{"formula": "Y8CuGa2", "sg": "C2/m", "xc": "r2SCAN", "C46 [GPa]": 4.0}
{"formula": "orthorhombic TaMoCN", "sg": "#44", "xc": "r2SCAN", "C11 [GPa]": 781, "C12 [GPa]": 166, "C13 [GPa]": 147, "C22 [GPa]": 783, "C23 [GPa]": 188, "C33 [GPa]": 674}
{"formula": "rhombohedral La6RuRh2Pt", "sg": "#146", "xc": "r2SCAN", "C15 [GPa]": -2.3}
{"formula": "MgPdCuIn", "sg": "F-43m", "xc": "r2SCAN", "C11 [GPa]": 128, "C12 [GPa]": 98.7, "C44 [GPa]": 67.8}